Computed values

Ca2Pd3AuAl4 (P-4m2); DFT (r2SCAN); interband ε2 (0.5 eV) 129; interband ε2 (0.75 eV) 66; interband ε2 (1 eV) 37; interband ε2 (1.25 eV) 21; interband ε2 (1.5 eV) 15; interband ε2 (2 eV) 9.5
Al4 Au3 Mg1 Y2 (P-4m2, tetragonal); DFT (r2SCAN); interband ε2 (3 eV) 11; interband ε2 (5 eV) 6.3
Mg8Pt2Ge (C2/m); DFT (r2SCAN); interband ε2 (3 eV) 10; interband ε2 (5 eV) 4.2
LaGa4Al2 (Immm); DFT (r2SCAN); interband ε2 (3 eV) 23; interband ε2 (5 eV) 7.8